r2SCAN predicts that SrCaGa2Sn2 in P6_3/mmc has a nearest neighbours (Ga–Sn) of 2.76 Å, a nearest neighbours (Ca–Ga) of 2.99 Å and a nearest neighbours (Sr–Sn) of 3.42 Å.
r2SCAN gives Sr2InSn in Fm-3m a nearest neighbours (Sr–In) of 3.51 Å and a nearest neighbours (Sr–Sn) of 3.51 Å.
r2SCAN gives Cs3RbCd2Ge2 in Pm a nearest neighbours (Cd–Ge) of 2.60 Å, a nearest neighbours (Rb–Ge) of 3.83 Å, a nearest neighbours (Cs–Ge) of 3.86 Å, a nearest neighbours (Cs–Rb) of 3.87 Å and a nearest neighbours (Cs–Cs) of 3.89 Å.
r2SCAN gives CrCmS3 in Pnma a nearest neighbours (Cr–S) of 2.37 Å and a nearest neighbours (Cm–S) of 2.90 Å.